First-principles data

Calculations on AlNbO4 (aluminum niobate) (space group Pnc2) with r2SCAN yield a nearest neighbours (Al–O) of 1.84 Å and a nearest neighbours (Nb–O) of 1.88 Å.

With r2SCAN, we obtain for WFeB (space group P-62m) a nearest neighbours (Fe–B) of 2.14 Å and a nearest neighbours (W–B) of 2.37 Å.

With r2SCAN, we obtain for Nb5SnB2 (space group I4/mcm) a nearest neighbours (B–B) of 2.16 Å, a nearest neighbours (Nb–B) of 2.41 Å and a nearest neighbours (Nb–Sn) of 2.80 Å.

With r2SCAN+rVV10, we obtain for SrPtTe (space group P6_3/mmc) a nearest neighbours (Pt–Te) of 2.65 Å and a nearest neighbours (Sr–Pt) of 3.41 Å.

Calculations on NiSbSe4 (space group P2/m) with r2SCAN+rVV10 yield a nearest neighbours (Ni–Se) of 2.44 Å and a nearest neighbours (Sb–Se) of 2.67 Å.

Calculations on CaNi4As3 (space group P4/mmm) with r2SCAN yield a nearest neighbours (Ni–As) of 2.32 Å and a nearest neighbours (Ca–As) of 3.11 Å.

With r2SCAN+U, we obtain for K4FeO4 (space group P-1) a nearest neighbours (Fe–O) of 1.80 Å and a nearest neighbours (K–O) of 2.61 Å.

With r2SCAN, we obtain for Na2CuRhO4 (space group P2/m) a nearest neighbours (Cu–O) of 2.04 Å, a nearest neighbours (Rh–O) of 2.04 Å and a nearest neighbours (Na–O) of 2.34 Å.

Calculations on C17H12N2 (space group P-1) with r2SCAN+rVV10 yield a nearest neighbours (C–H) of 1.08 Å, a nearest neighbours (C–N) of 1.16 Å and a nearest neighbours (C–C) of 1.37 Å.

Calculations on MnV4S8 (space group C2/m) with r2SCAN yield a nearest neighbours (V–S) of 2.32 Å and a nearest neighbours (Mn–S) of 2.51 Å.

With r2SCAN, we obtain for Sr3TiTa4O15 (space group Pc) a nearest neighbours (Ti–O) of 1.84 Å, a nearest neighbours (Ta–O) of 1.89 Å and a nearest neighbours (Sr–O) of 2.57 Å.

Calculations on V3MnRu4 (space group Pmmm) with r2SCAN yield a nearest neighbours (V–Ru) of 2.50 Å and a nearest neighbours (Mn–Ru) of 2.60 Å.